First-principles data

## PdCu4Ag (Cmmm, #65)
DFT (r2SCAN) results
absorption of a small sphere in water (400 to 700 nm): 24 μm²/μm³
absorption of a small sphere in water (700 to 1350 nm): 3.8 μm²/μm³

## BaPt2In (R-3m, #166)
DFT (r2SCAN) results
absorption of a small sphere in water (400 to 700 nm): 23 μm²/μm³
absorption of a small sphere in water (700 to 1350 nm): 5.9 μm²/μm³

## Au4Si (Im-3m, #229)
DFT (r2SCAN) results
absorption of a small sphere in water (400 to 700 nm): 19 μm²/μm³
absorption of a small sphere in water (700 to 1350 nm): 3.4 μm²/μm³

## Hf2Rh3In (P4/mmm, #123)
DFT (r2SCAN) results
absorption of a small sphere in water (400 to 700 nm): 13 μm²/μm³
absorption of a small sphere in water (700 to 1350 nm): 7.4 μm²/μm³

## Pd8InAl2 (C2/m, #12)
DFT (r2SCAN) results
absorption of a small sphere in water (400 to 700 nm): 22 μm²/μm³
absorption of a small sphere in water (700 to 1350 nm): 5.1 μm²/μm³

## FeCo7 (Immm, #71)
DFT (r2SCAN) results
absorption of a small sphere in water (400 to 700 nm): 16 μm²/μm³
absorption of a small sphere in water (700 to 1350 nm): 4.5 μm²/μm³

## Ni2Au3Zn4 (C2/m, #12)
DFT (r2SCAN) results
absorption of a small sphere in water (400 to 700 nm): 17 μm²/μm³
absorption of a small sphere in water (700 to 1350 nm): 4.6 μm²/μm³

## Co4In (I4/m, #87)
DFT (r2SCAN) results
absorption of a small sphere in water (400 to 700 nm): 20 μm²/μm³
absorption of a small sphere in water (700 to 1350 nm): 4.9 μm²/μm³